Calculated properties

Q: What does r²SCAN give for the (001) surface of K2MoO4 (C2/m) (ending in 2 O over KMo)?
A: The computed band gap at the surface is 4.78 eV.

Task: estimate the r²SCAN result for HfCo6P4 (P-6m2, no. 187).
Answer: real part of the dielectric constant at a wavelength of 633 nm 9.3 and imaginary permittivity ε″ at 633 nm 21

Task: estimate the SG4 result for SrLa2Cu (P4mm, no. 99).
Answer: lowest zone-center optical phonon frequency (negative if imaginary) 55.41 cm⁻¹

Task: estimate the HSE06 with spin–orbit coupling result for a ZnSe/Mg0.3125Cd0.6875S heterostructure on GaAs(001).
Answer: conduction band offset of Mg0.3125Cd0.6875S with respect to ZnSe -0.453 eV, valence band offset of ZnSe with respect to Mg0.3125Cd0.6875S 0.817 eV, computed band gap of ZnSe 2.318 eV and computed band gap of Mg0.3125Cd0.6875S 2.682 eV

Task: estimate the r2SCAN+U result for cadmium manganite (I41/amd, no. 141).
Answer: root-mean-square displacement of Cd along one axis at 0 K 0.038 Å, root-mean-square displacement of Mn along one axis at 0 K 0.040 Å and root-mean-square displacement of O along one axis at 0 K 0.055 Å

Q: What does r2SCAN+DMFT at 600 K with a fixed double counting give for LiFe4N4 (P21/m)?
A: The minimum of the magnetic-ion character at the VBM and at the CBM (DMFT, 0 if gapless or if the gap is set by a wide band) is 0.00 %.

Q: What does r²SCAN give for SrZnAsO (P-3m1)?
A: The hole effective mass in the Fröhlich model is 0.61 m₀ and the electron effective mass in the Fröhlich model is 0.20 m₀.

Q: What does r²SCAN give for InZr3F15 (R-3c, no. 167)?
A: The εs is 9.6.

Q: What does r2SCAN and r2SCAN+rVV10 give for AgAlGeSe4 (I-4, no. 82)?
A: The refractive index for light polarized perpendicular to the c axis is 2.673 and the refractive index for polarisation parallel to the c-axis is 2.654.

Task: estimate the r2SCAN+rVV10 result for C16H12N2O2 (P-1, no. 2).
Answer: E(VB) − E(VB−1) 0.15 eV

Q: What does r2SCAN+rVV10 give for NaNdSe2 (R-3m)?
A: The compression modulus is 41 GPa.

Task: estimate the r²SCAN result for Y3Ni2Rh2Si4 (Immm, no. 71) (remark: metallic, and in good metals electrons carry most of the heat).
Answer: K/G 1.98, longitudinal speed of sound 6.13 km s⁻¹, vt 3.37 km s⁻¹, average sound velocity 3.76 km s⁻¹, TD 433 K and κ_min 1.1 W/m-K

Q: What does GGA-PBEsol give for MnCoPtNi (Pmmm, no. 47) (-0.75% biaxial strain in the (001) plane)?
A: The lowest zone-center optical phonon frequency (negative if imaginary) is 153.8 cm⁻¹.

Task: estimate the r2SCAN with HSE06 band edges result for a Co-for-Sn substitution in MgSnP2 (I-42d, no. 122) (in the growth that favours it most).
Answer: defect formation enthalpy with the Fermi energy at midgap 3.17 eV

Task: estimate the r²SCAN result for interstitial Ti in amorphous AlN (mean over sites) (remark: the same calculation in HSE06 failed its lab check in oxides; a learned potential made the glass).
Answer: trap level Et − Ev (3+/2+) 0.86 eV, trap level Et − Ev (2+/+) 1.69 eV, trap level Et − Ev (+/0) 2.10 eV and trap level Et − Ev (2+/0) 1.90 eV

Q: What does r²SCAN give for Ag7Al (P4/mmm)?
A: The interband contribution to ε2 at 3 eV is 3.6 and the interband contribution to ε2 at 5 eV is 3.7.

Task: estimate the r²SCAN result for AgScSeS (R3m, no. 160).
Answer: rms thermal displacement of Ag atoms parallel to c at 298 K 0.101 Å, u_rms of Ag perpendicular to c at 298 K 0.244 Å, rms thermal displacement of Sc atoms parallel to c at 298 K 0.109 Å, u_rms of Sc perpendicular to c at 298 K 0.100 Å, rms thermal displacement of Se atoms parallel to c at 298 K 0.106 Å and u_rms of Se perpendicular to c at 298 K 0.102 Å

Task: estimate the r²SCAN result for a neutral Ba vacancy in BaPtP2 (P2/m, no. 10) (32-atom cell, from the pure elements).
Answer: E_f 3.46 eV

Task: estimate the r²SCAN result for MgPtBi (F-43m, no. 216).
Answer: ΔHf -0.60 eV atom⁻¹

Task: estimate the r2SCAN+rVV10 result for PoAt2Br6 (C2/c, no. 15).
Answer: shortest Po–Br distance 2.61 Å and shortest At–Br distance 2.77 Å

Q: What does GGA-PBEsol give for a two-dimensional crystal of InSbS (Cm, no. 8) (1 layer)?
A: The electron band mass is 0.71 m₀.

Task: estimate the SOGGA11 result for Ba2SnBi2 (Cmc21, no. 36) (remark: doubtful: the gap is so narrow that the bands may be crossed or inverted).
Answer: computed direct gap Eg,dir 0.381 eV

Q: What does r²SCAN give for CaRhGa2 (Pnma, no. 62)?
A: The spectral reflectance R(λ) at 450 nm is 48 %, the spectral reflectance R(λ) at 550 nm is 52 %, the spectral reflectance R(λ) at 633 nm is 55 % and the spectral reflectance R(λ) at 650 nm is 55 %.

Task: estimate the r²SCAN result for Ba2ZrPbO6 (Fm-3m, no. 225).
Answer: ΔHf -2.77 eV atom⁻¹